DFT results

At the r2SCAN level, orthorhombic FePtCu (space group Imm2, No. 44) (remark: metallic, and in good metals electrons carry most of the heat) shows a ratio of bulk modulus to shear modulus of 2.65, a longitudinal acoustic velocity of 4.75 km/s, a transverse sound velocity of 2.38 km/s, a v<sub>m</sub> of 2.67 km/s, a Debye temperature θ<sub>D</sub> of 337 K and an amorphous limit of the lattice thermal conductivity of 0.95 W/(m K).
According to r2SCAN, monoclinic CuGe<sub>2</sub>P<sub>3</sub> (space group Cc, No. 9) has a volume per atom of 19 A^3/atom.
According to r2SCAN, cubic PdBiSb (space group P2<sub>1</sub>3, No. 198) has a Bi quadrupolar coupling constant C<sub>Q</sub> (absolute value) of 128 MHz, a highest zero-field quadrupole resonance frequency of the Bi nuclei of 21.4 MHz, a principal component of the electric field gradient at the antimony site of 2.97 ×10²¹ V/m², an asymmetry parameter η of the Sb EFG tensor of 0.00, a Sb quadrupolar coupling constant C<sub>Q</sub> (absolute value) of 39.0 MHz and a highest zero-field quadrupole resonance frequency of the Sb nuclei of 11.7 MHz.
According to HSE06, monoclinic Cs<sub>3</sub>Bi<sub>3</sub>Te<sub>2</sub>SSe<sub>3</sub> (space group Cm, No. 8) has a calculated E<sub>g</sub> of 1.6 eV.
At the r2SCAN+rVV10 level, triclinic Sn<sub>4</sub>Ge<sub>4</sub>Cl<sub>3</sub>F<sub>13</sub> (space group P1, No. 1) shows a calculated direct band gap of 3.89 eV.
At the r2SCAN+U level, YMn3Al4O12 (space group Im-3, no. 204) shows a Neel temperature of 21 K, a mean-field critical temperature of 39 K, a Weiss temperature of -55 K, an energy width of the spin-wave spectrum of 5.4 meV and a maximum spin wave speed c<sub>max</sub> of 1.5 km/s.
At the r2SCAN level, hexagonal MoCoP (space group P-62m, No. 189) shows a net magnetic moment μ of 0.1 μB per atom.
According to r2SCAN shifted to the HSE06 gap, AgPd(SO4)2 (space group P-1) has a calculated absorption edge offset above E<sub>g</sub> of 0.15 eV, a threshold energy for direct absorption of 10 per micrometer of 2.73 eV, an α at 589 nm (direct transitions only) of 0.00 per μm and an ideal solar conversion efficiency of a 0.5 micron thick PV cell without phonon-assisted absorption of 13.6 %.
At the r2SCAN level, monoclinic CsTlZnF<sub>4</sub> (space group P2<sub>1</sub>/m, No. 11) shows an a-axis hole effective mass of 2.3 mₑ and a hole eff. mass (b direction) of 6.1 mₑ.
According to r2SCAN, CoAu2AgIn2 (space group R3m) (on the lattice of PdAu2AgIn2) has a calculated E<sub>g</sub> of 0.0 eV.
According to r2SCAN, hexagonal Cu<sub>3</sub>Al (space group P6<sub>3</sub>/mmc, No. 194) has a reflectance (λ = 450 nm) of 37 %, a reflectance (λ = 550 nm) of 64 %, a reflectance (λ = 633 nm) of 84 % and a reflectance (λ = 650 nm) of 86 %.
At the HSE06 + SOC level, CB electrons in tetragonal AgCu<sub>2</sub>TaS<sub>4</sub> (space group P-42m, No. 111) shows a peak thermoelectric power factor per relaxation time at room temperature of 12 ×10¹⁰ W/(m K² s), a peak thermoelectric power factor per relaxation time at 600 K of 25 ×10¹⁰ W/(m K² s) and a peak thermoelectric power factor per relaxation time at 900 K of 33 ×10¹⁰ W/(m K² s).